* CaLaPt10Sb2 (R-3): r2SCAN meta-GGA average Bader volume of Ca 13.0 Å^3, average Bader volume of La 18.8 Å^3, average Bader volume of Pt 19.3 Å^3, average Bader volume of Sb 17.8 Å^3
* La2Ir4SnSb3 (P-4m2): r2SCAN meta-GGA average Bader volume of La 21.8 Å^3, average Bader volume of Ir 23.7 Å^3, average Bader volume of Sn 18.2 Å^3, average Bader volume of Sb 20.2 Å^3